DFT results

K₂Pu₂VS₆ [C2/m]
functional: r2SCAN+rVV10
energy above hull (E_hull): 58 meV/atom
cohesive energy (E_coh): 4.65 eV per atom
total DOS at the Fermi energy: 0.29 per eV per atom
bare electronic specific heat coefficient γ: 7.5 mJ/(mol K²)
ρ_calc: 4.70 g cm⁻³
heat of formation with spin-orbit effects included: -1.695 eV per atom

Y₅Sc [Amm2]
functional: DFT (r2SCAN)
energy above hull (E_hull): 25 meV/atom
cohesive energy (E_coh): 4.08 eV per atom
total DOS at the Fermi energy: 0.89 per eV per atom
bare electronic specific heat coefficient γ: 12.60 mJ/(mol K²)
ρ_calc: 4.20 g cm⁻³

Mg₃WO₆ [Pc]
functional: a learned potential, quasi-harmonic to first order, at constant pressure, without any electrons' part, on a structure that the potential relaxed and DFT didn't
heat capacity at constant pressure at 300 K by a learned potential: 187 J/(mol K)

KMnAsO₄ [R-3]
functional: a learned potential, harmonic, at constant volume, on a structure that the potential relaxed and DFT didn't
constant-volume heat capacity CV at 298 K (MLIP, harmonic approximation): 134.4 J/(mol K)